Computed values

## Fe2RuGe (space group Pmmm)
DFT-r2SCAN results
interband ε2 (3 eV): 17
interband ε2 (5 eV): 8.1

## BaLa2Te3 (space group Immm)
r²SCAN+rVV10 results
interband ε2 (0.5 eV): 20
interband ε2 (0.75 eV): 3.8
interband ε2 (1 eV): 1.6
interband ε2 (1.25 eV): 2.1
interband ε2 (1.5 eV): 3.5
interband ε2 (2 eV): 2.1

## W4Mo3 (space group I4/mmm, no. 139)
DFT-r2SCAN results
interband ε2 (3 eV): 25
interband ε2 (5 eV): 25

## Li3Pt2Si (space group I41/amd)
DFT-r2SCAN results
interband ε2 (3 eV): 12
interband ε2 (5 eV): 5.5

## La5CoBi2 (space group Pbam)
r²SCAN+rVV10 results
interband ε2 (3 eV): 12
interband ε2 (5 eV): 10

## Sc4CoNi2Rh (space group R-3m, no. 166)
DFT-r2SCAN results
interband ε2 (3 eV): 10
interband ε2 (5 eV): 10

## ordered Ba0.5Ca0.5Pt (space group P-6m2, no. 187)
DFT-r2SCAN results
interband ε2 (3 eV): 7.9
interband ε2 (5 eV): 7.4

## BaMgZn (space group C2/m, no. 12)
DFT-r2SCAN results
interband ε2 (3 eV): 7.3
interband ε2 (5 eV): 2.6

## Y3Cu4Ge4 (space group Immm, no. 71)
DFT-r2SCAN results
interband ε2 (0.5 eV): 56
interband ε2 (0.75 eV): 38
interband ε2 (1 eV): 30
interband ε2 (1.25 eV): 24
interband ε2 (1.5 eV): 15
interband ε2 (2 eV): 12

## La8Bi3Te4Se (space group R-3m, no. 166)
r²SCAN+rVV10 results
interband ε2 (0.5 eV): 16
interband ε2 (0.75 eV): 4.7
interband ε2 (1 eV): 2.1
interband ε2 (1.25 eV): 1.7
interband ε2 (1.5 eV): 2.1
interband ε2 (2 eV): 5.5

## Hf3CoPd2Al3 (space group P-62m, no. 189)
DFT-r2SCAN results
interband ε2 (3 eV): 17
interband ε2 (5 eV): 7.4

## Pd2PtCu5 (space group I4/mmm)
DFT-r2SCAN results
interband ε2 (0.5 eV): 28
interband ε2 (0.75 eV): 36
interband ε2 (1 eV): 45
interband ε2 (1.25 eV): 32
interband ε2 (1.5 eV): 26
interband ε2 (2 eV): 18

## CaNi6Si4 (space group P-6m2, no. 187)
DFT-r2SCAN results
interband ε2 (0.5 eV): 68
interband ε2 (0.75 eV): 56
interband ε2 (1 eV): 38
interband ε2 (1.25 eV): 21
interband ε2 (1.5 eV): 16
interband ε2 (2 eV): 18

## ScNb4S8 (space group P63/mmc, no. 194)
DFT-r2SCAN results
interband ε2 (0.5 eV): 3.3
interband ε2 (0.75 eV): 1.8
interband ε2 (1 eV): 1.9
interband ε2 (1.25 eV): 0.61
interband ε2 (1.5 eV): 3.1
interband ε2 (2 eV): 9.9

## La6Zn5Ga (space group Cmmm, no. 65)
DFT-r2SCAN results
interband ε2 (3 eV): 8.3
interband ε2 (5 eV): 6.3

## TiZn7 (space group R-3m, no. 166)
DFT-r2SCAN results
interband ε2 (0.5 eV): 40
interband ε2 (0.75 eV): 38
interband ε2 (1 eV): 38
interband ε2 (1.25 eV): 33
interband ε2 (1.5 eV): 34
interband ε2 (2 eV): 31

## ZrAl4C4 (space group P-3m1, no. 164)
DFT-r2SCAN results
interband ε2 (3 eV): 2.9
interband ε2 (5 eV): 8.8

## Ta4SnC2As (space group P-6m2)
DFT-r2SCAN results
interband ε2 (3 eV): 13
interband ε2 (5 eV): 12

## Rh5In4Sn (space group P4/mmm, no. 123)
DFT-r2SCAN results
interband ε2 (3 eV): 10
interband ε2 (5 eV): 8.1

## Ta5Ga2Ge (space group I4/mcm)
DFT-r2SCAN results
interband ε2 (3 eV): 15
interband ε2 (5 eV): 13

## FeIr3Al2 (space group P4/mmm, no. 123)
DFT-r2SCAN results
interband ε2 (0.5 eV): 21
interband ε2 (0.75 eV): 20
interband ε2 (1 eV): 23
interband ε2 (1.25 eV): 19
interband ε2 (1.5 eV): 21
interband ε2 (2 eV): 17

## NbNi2Te3 (space group P21/m, no. 11)
r²SCAN+rVV10 results
interband ε2 (3 eV): 11
interband ε2 (5 eV): 9.6

## TiWP (space group P-62m, no. 189)
DFT-r2SCAN results
interband ε2 (0.5 eV): 38
interband ε2 (0.75 eV): 33
interband ε2 (1 eV): 26
interband ε2 (1.25 eV): 27
interband ε2 (1.5 eV): 24
interband ε2 (2 eV): 33

## LaPtSn2 (space group Immm, no. 71)
DFT-r2SCAN results
interband ε2 (0.5 eV): 42
interband ε2 (0.75 eV): 19
interband ε2 (1 eV): 19
interband ε2 (1.25 eV): 22
interband ε2 (1.5 eV): 19
interband ε2 (2 eV): 19

## LuAu4 (space group I4/m, no. 87)
DFT-r2SCAN results
interband ε2 (0.5 eV): 12
interband ε2 (0.75 eV): 10
interband ε2 (1 eV): 16
interband ε2 (1.25 eV): 30
interband ε2 (1.5 eV): 37
interband ε2 (2 eV): 24

## ordered TiTe0.5Se1.5 (space group Pm, no. 6)
r²SCAN+rVV10 results
interband ε2 (0.5 eV): 9.3
interband ε2 (0.75 eV): 19
interband ε2 (1 eV): 17
interband ε2 (1.25 eV): 21
interband ε2 (1.5 eV): 20
interband ε2 (2 eV): 8.4

## HfCo4Al8 (space group I4/mmm, no. 139)
DFT-r2SCAN results
interband ε2 (0.5 eV): 115
interband ε2 (0.75 eV): 64
interband ε2 (1 eV): 36
interband ε2 (1.25 eV): 23
interband ε2 (1.5 eV): 17
interband ε2 (2 eV): 12

## Ta4GaC2 (space group Cmcm, no. 63)
DFT-r2SCAN results
interband ε2 (0.5 eV): 67
interband ε2 (0.75 eV): 45
interband ε2 (1 eV): 37
interband ε2 (1.25 eV): 28
interband ε2 (1.5 eV): 26
interband ε2 (2 eV): 25

## Y2Mg (space group Cmcm)
DFT-r2SCAN results
interband ε2 (3 eV): 9.1
interband ε2 (5 eV): 4.8

## Ca4Au3 (space group R-3m, no. 166)
DFT-r2SCAN results
interband ε2 (3 eV): 3.2
interband ε2 (5 eV): 4.4

## LaP (space group P63/mmc)
r²SCAN+rVV10 results
interband ε2 (0.5 eV): 15
interband ε2 (0.75 eV): 8.5
interband ε2 (1 eV): 6.1
interband ε2 (1.25 eV): 6.1
interband ε2 (1.5 eV): 6.2
interband ε2 (2 eV): 6.2

## Y3NiAl (space group Pnma, no. 62)
DFT-r2SCAN results
interband ε2 (3 eV): 9.6
interband ε2 (5 eV): 5.3